Simulation summary

## Ti-Pt-Zn compound TiPtZn (Cmcm)
r2SCAN meta-GGA results
worst-axis resistivity scaling figure of merit ρ_0 × λ: 22.2 ×10⁻¹⁶ Ω m²

## BaTaV₂O₈ (barium tantalum vanadium oxide) (P1)
HSE06 hybrid DFT results
theoretical minimum direct band gap: 2.02 eV
theoretical E_g^SOC: 1.87 eV

## W-Nb compound W₄Nb₅ (P3̄m1)
DFT (PBEsol) results
bulk modulus B_0: 240 GPa

## SrBe₂Si₂O₇ (Pmn2₁)
r2SCAN shifted to the HSE06 gap results
real part of the refractive index for E ∥ a at 589 nm: 1.66
refractive index at 589 nm for light polarized along b: 1.67
real part of the refractive index for E ∥ c at 589 nm: 1.66

## CsOsH2Br8 (P-1)
r2SCAN+rVV10 results
Os spin moment magnitude (with SOC): 1.55 μ_B

## Sc(TeO3)F (Pnna), F vacancy
HSE06 hybrid DFT results
remark: further charges may be stable
ε(-1/+1) − E_v: 3.43 eV
E_c − ε(-1/+1): 1.16 eV

## PbMgNpO₆ (lead magnesium neptunium oxide) (P3̄1c)
r2SCAN meta-GGA results
mean Bader charge on lead atoms: 2.21 e
mean Bader charge on magnesium atoms: 1.76 e
mean Bader charge on neptunium atoms: 2.81 e
mean Bader charge on oxygen atoms: -1.13 e

## La₂Zn₄Ga₃Ge (lanthanum zinc gallium germanide) (P4̄m2)
r2SCAN meta-GGA results
remark: metallic, and in good metals electrons carry most of the heat
compressional wave velocity: 4.33 km/s
S-wave velocity V_S: 2.36 km/s
average sound velocity: 2.64 km/s
Debye temp.: 291 K
κ_min: 0.69 W/m-K